DFT results

AgZrBr6 [#12]
functional: DFT-HSE06
calculated band gap Eg: 0.9 eV

RbLiCrO4 [#173]
functional: DFT-r2SCAN
maximum squared thickness-shear coupling factor: 2.9 %
highest e31,f under substrate clamping: 0.24 C/m2
maximum harvesting FOM (e31,f)²/(ε_0ε_r): 1.1 GPa

Sr2RhSn2 [C2/m]
functional: DFT-r2SCAN
N(EF): 0.51 per eV per atom

Mg2Rh5ZnSi2 [#127]
functional: DFT-r2SCAN
absorption cross section per unit volume of a small sphere in water from 400 to 700 nm: 20 μm²/μm³
absorption cross section per unit volume of a small sphere in water from 700 to 1350 nm: 6.2 μm²/μm³

LiSrAs [Pnma]
functional: DFT-r2SCAN
centroid of the Li-projected phonon DOS: 307 1/cm
centroid of the Sr-projected phonon DOS: 109 1/cm
centroid of the As-projected phonon DOS: 127 1/cm

La2ScPt3Al4 [P-4m2]
functional: DFT-r2SCAN
bare conduction-electron plasma energy Ep: 3.82 eV
minimum unscreened ħω_p over polarizations: 1.87 eV
lowest plasmon energy: 14.16 eV
LSPR quality factor −ε′/ε″ (λ = 633 nm): 0.33
percentage of solar radiation absorbed by an opaque slab: 40 %
visible transmittance T_vis at a film thickness of 10 nm: 31 %

Sc2OSe2 [#12], at 600 K
functional: DFT-r2SCAN
lattice thermal conductivity along the a axis: 3.0 W/(m·K)
b-axis lattice thermal conductivity: 5.2 W/(m·K)
κL,c: 2.1 W/(m·K)

Hf2CN [R-3m]
functional: DFT-r2SCAN
a* − b*: -7.0